At the HSE06 level, TaCo in Cmcm, no. 63 shows a cell volume (Z = 4) of 111.7 Å³.
At the PBEsol level, Zn6SeTe5 in P3m1, no. 156 shows a conventional cell volume (Z = 1) of 322.4 Å³.
According to PET-MAD-S 1.6 (machine-learned potential), RaMgSbH in P3m1, no. 156 has a unit cell volume of 111.9 Å³, a number of formula units Z of 1 and a volume per atom of 27.98 Å³.
According to PET-OMat-S (machine-learned potential), Sc3BSn in Pm-3m, no. 221 has a unit-cell volume of 101.0 Å³ and a number of atoms in the cell of 5.
At the r2SCAN level, LiBi in P4/mmm shows a cell volume of 47.78 Å³, a number of formula units Z of 1 and a volume per atom of 23.89 Å³.
According to r2SCAN, TiTe4 in P4/mcc, no. 124 has a volume of the conventional unit cell (Z = 2) of 302.0 Å³.
According to optPBE-vdW, thorium nitride chloride in P4/nmm, no. 129 has a unit cell volume of 118.9 Å³ and a number of atoms in the cell of 6.
According to r2SCAN, LiMoN2 in R-3m, no. 166 has a volume of the conventional unit cell (hexagonal axes) of 115.5 Å³, a number of atoms in the cell of 12 and a volume per atom of 9.625 Å³.
At the r2SCAN level, K2Sn2Se5 in C2/c, no. 15 shows a volume of the conventional unit cell of 1104 Å³ and a number of formula units Z of 4.
At the EAM (force field) level, CoPtNi4 in P2/m, no. 10 shows a cell volume V (6 atoms) of 67.65 Å³ and a volume per atom of 11.27 Å³.
According to Stillinger-Weber (force field), Zn3S2Se in P-4m2, no. 115 has a cell volume V of 249.8 Å³ and a number of formula units Z of 2.
At the r2SCAN level, LiBaC12 in P6/mmm, no. 191 shows a unit cell volume of 145.9 Å³, a number of formula units Z of 1 and a volume per atom of 10.42 Å³.
According to r2SCAN, MgLaCuP2 in P3m1, no. 156 has a volume of the unit cell (5 atoms) of 103.1 Å³ and a volume per atom of 20.63 Å³.
According to revTPSS, In4YSc3N8 in P3m1, no. 156 has a volume of the conventional unit cell (16 atoms) of 247.7 Å³.
According to r2SCAN, LaCuAl4Si2 in P4/mmm has a volume of the conventional unit cell of 145.3 Å³ and a number of atoms in the cell of 8.
According to Stillinger-Weber (force field), Zn3Hg2STe4 in R3m, no. 160 has a conventional cell volume (hexagonal axes) of 848.4 Å³ and a number of formula units Z of 3.
According to r2SCAN, ZrAuIn in P63/mmc, no. 194 has a unit cell volume (6 atoms) of 122.8 Å³ and a volume per atom of 20.47 Å³.
At the r2SCAN level, TlYbS2 in P63/mmc, no. 194 shows a unit cell volume (Z = 2) of 201.0 Å³.
According to r2SCAN+rVV10, LiPdPt2B in P-62m, no. 189 has a unit-cell volume of 203.6 Å³ and a number of atoms in the cell of 15.
At the r2SCAN+rVV10 level, LaTiSbS6 in Pnma, no. 62 shows a volume of the conventional unit cell of 870.5 Å³ and a number of formula units Z of 4.
At the PET-OMat-S (machine-learned potential) level, nickel monosilicide in F-43m, no. 216 shows a unit-cell volume (Z = 4) of 135.7 Å³.
At the PBE+D3(BJ) level, beta-zirconium chloronitride shows a volume of the unit cell (hexagonal axes) of 309.2 Å³ and a number of formula units Z of 6.
At the LDA level, HfSSe in P3m1, no. 156 shows a volume of the conventional unit cell (3 atoms) of 66.42 Å³.
According to SevenNet-0 (machine-learned potential), RbKAuBi in Ama2, no. 40 has a cell volume (16 atoms) of 636.0 Å³ and a volume per atom of 39.75 Å³.